First-principles data

formula & symmetry & system & method & remark & result \\
\hline
Y-Cu-Zn compound YCuZn & Cmcm & - & PBEsol & - & lowest optical phonon at the zone centre (negative if imaginary) 93.11 cm⁻¹; electron-phonon coupling constant λ 0.396; electrons' mean free path at 300 K 6.389 nm \\
KCd2BO3BrCl & R3 & on the lattice of RbCd2BO3BrCl & MACE-MPA-0 (machine-learned potential) & - & lowest optical phonon at the zone centre (negative if imaginary) 19.09 cm⁻¹ \\
Ti2N & P-3m1 & +2.4% shear strain between [11-20] and [1-100] & LDA & - & lowest optical phonon at the zone centre (negative if imaginary) 194.5 cm⁻¹ \\
La3GeS2 & P-3m1 & - & PBEsol & - & lowest optical phonon at the zone centre (negative if imaginary) 82.10 cm⁻¹; resistivity from phonons at 300 K (in the basal plane) 59.23 μΩ cm; resistivity from phonons at 300 K (along c) 47.64 μΩ cm; electron-phonon coupling constant λ 0.379; electrons' mean free path at 300 K 4.671 nm \\
calcium aluminum tin oxide CaAl2SnO6 & R3 & - & SevenNet-0 (machine-learned potential) & - & lowest optical phonon at the zone centre (negative if imaginary) 172.4 cm⁻¹ \\
ordered Ta0.5Nb0.5Sb & Pmm2 & - & PET-MAD-S 1.6 (machine-learned potential) & - & lowest optical phonon at the zone centre (negative if imaginary) 42.61 cm⁻¹ \\
Au-Al compound AuAl & P213 & - & HSE06 & - & lowest optical phonon at the zone centre (negative if imaginary) 42.21 cm⁻¹ \\
Au3Mn2 & I4/mmm & - & SevenNet-0 (machine-learned potential) & not the ground state & lowest optical phonon at the zone centre (negative if imaginary) 49.86 cm⁻¹ \\
Zr-Ni compound ZrNi5 & Cmmm & - & PET-OMat-S (machine-learned potential) & - & lowest optical phonon at the zone centre (negative if imaginary) 130.0 cm⁻¹ \\
Li-Hf-Pt-Ga compound LiHfPtGa & F-43m & - & PBEsol & - & lowest optical phonon at the zone centre (negative if imaginary) 156.6 cm⁻¹; mean electronic relative permittivity 16.57; mean lattice thermal conductivity at 300 K 12.10 W/(m K); mean lattice thermal conductivity at 300 K with a single isotope of each element 12.36 W/(m K); long-wavelength refractive index (mean over directions) 4.070; birefringence (extraordinary less ordinary index) 0.000 \\
magnesium mercury zinc sulfide MgHgZn2S4 & R3m & (0001) in-plane biaxial strain of +2.4% & r2SCAN & - & lowest optical phonon at the zone centre (negative if imaginary) 30.30 cm⁻¹ \\
Sr3AsBr3 & Pm-3m & using the Sr3SbBr3 cell parameters & PET-MAD-S 1.6 (machine-learned potential) & - & lowest optical phonon at the zone centre (negative if imaginary) 43.24 cm⁻¹ \\
Ga2Se2S & Cm & - & PET-OMAD-S+D3(BJ) (machine-learned potential) & - & lowest optical phonon at the zone centre (negative if imaginary) 40.32 cm⁻¹ \\
Mg2Hg5S7 & R3m & - & r2SCAN & - & lowest optical phonon at the zone centre (negative if imaginary) 15.99 cm⁻¹ \\
barium calcium bismuth oxide Ba3Ca2Bi2O2 & P-4m2 & - & MACE-MPA-0 (machine-learned potential) & - & lowest optical phonon at the zone centre (negative if imaginary) -172.5 cm⁻¹ \\
Al2GaP2Sb & I-4m2 & (001) in-plane biaxial strain of +3% & r2SCAN & - & lowest optical phonon at the zone centre (negative if imaginary) 80.04 cm⁻¹; mean lattice thermal conductivity at 300 K 28.44 W/(m K); lattice thermal conductivity across the c axis at 300 K 33.82 W/(m K); mean lattice thermal conductivity at 300 K with a single isotope of each element 29.30 W/(m K) \\
Co-Pt-Al compound CoPt3Al4 & R3 & pressure: 3 GPa & EAM (force field) & - & lowest optical phonon at the zone centre (negative if imaginary) 56.01 cm⁻¹ \\
lithium silver gallium sulfide LiAgGa2S4 & I-42m & (001) in-plane biaxial strain of +1.2% & SevenNet-l3i5 (machine-learned potential) & - & lowest optical phonon at the zone centre (negative if imaginary) 62.68 cm⁻¹ \\
ThLaN2I & P21/m & pressure: 1 GPa & HSE06 & - & lowest optical phonon at the zone centre (negative if imaginary) 36.98 cm⁻¹ \\
Ti-Cu-Al compound TiCu6Al5 & Cmmm & - & PBEsol & - & lowest optical phonon at the zone centre (negative if imaginary) 33.78 cm⁻¹ \\
Zn3Hg2SSe4 & R3m & - & r2SCAN & - & lowest optical phonon at the zone centre (negative if imaginary) 19.81 cm⁻¹; mean lattice thermal conductivity at 300 K 1.721 W/(m K); lattice thermal conductivity across the c axis at 300 K 2.201 W/(m K); mean lattice thermal conductivity at 300 K with a single isotope of each element 1.755 W/(m K) \\
cesium hafnium chloride CsHfCl3 & P63/mmc & - & MACE-MPA-0 (machine-learned potential) & - & lowest optical phonon at the zone centre (negative if imaginary) 14.92 cm⁻¹ \\
TiRuNi3Al3 & Amm2 & - & SevenNet-l3i5 (machine-learned potential) & - & lowest optical phonon at the zone centre (negative if imaginary) 78.28 cm⁻¹ \\
Nb-Cr-Co compound NbCrCo & Imma & pressure: 3 GPa & r2SCAN & - & lowest optical phonon at the zone centre (negative if imaginary) 118.8 cm⁻¹ \\